[r2SCAN+rVV10] AgGaI4 (space group I-4): energy offset between the first and second valence bands = 0.00 eV
[r²SCAN] Rh2Zr2O7 (space group Fd-3m, #227): energy offset between the first and second valence bands = 0.00 eV
[r2SCAN+rVV10] YScTe3 (space group P21/m): energy offset between the first and second valence bands = 0.03 eV
[r2SCAN+rVV10] K2Pb2TeS2 (space group C2/m, #12): energy offset between the first and second valence bands = 0.19 eV
[r2SCAN+rVV10] Cs2AgPmI6 (space group P-3m1): energy offset between the first and second valence bands = 0.00 eV
[r²SCAN] Na2ZnH4 (space group Pnma, #62): energy offset between the first and second valence bands = 0.01 eV
[r²SCAN] Rb2Al2P2O (space group C2/m, #12): energy offset between the first and second valence bands = 0.08 eV
[r²SCAN] RhSbF6 (space group Fm-3m): energy offset between the first and second valence bands = 0.00 eV
[r²SCAN] Cs2LiGa3F12 (space group R-3m, #166): energy offset between the first and second valence bands = 0.00 eV
[r²SCAN] SrCaO2 (space group P4/mmm): energy offset between the first and second valence bands = 0.00 eV
[r2SCAN+rVV10] Ba2LaGaTe5 (space group Cmc21, #36): energy offset between the first and second valence bands = 0.00 eV
[r²SCAN] Bi2ZnO5 (space group Pbca, #61): energy offset between the first and second valence bands = 0.00 eV